First-principles data

We ran r²SCAN on the 119Sn Mössbauer parameters of tetragonal Sr$_{5}$Sn$_{3}$ in I4/mcm, no. 140 and found that its mean IS (vs. CaSnO$_{3}$ or SnO$_{2}$) is 1.87 mm/s.
We ran r²SCAN on the 119Sn Mössbauer parameters of tetragonal BaAl$_{2}$Sn$_{2}$ in P4/nmm, no. 129 and found that its mean IS (vs. CaSnO$_{3}$ or SnO$_{2}$) is 2.02 mm/s.